With HSE06 with spin–orbit coupling, we obtain for p-type carriers in tetragonal In2GeSe [I-42d] a Seebeck coefficient at 900 K (doping 1e+18 per cm³) of -125 μV/K, a Seebeck coefficient at 900 K (doping 1e+19 per cm³) of 393 μV/K, a Seebeck coefficient at 900 K (doping 1e+20 per cm³) of 320 μV/K and a Seebeck coefficient at 900 K (doping 1e+21 per cm³) of 142 μV/K.
Calculations on a sheet of SnI2O6F2 [P21] (1 layer) with rVV10 yield a cleavage energy of 0.50 J/m².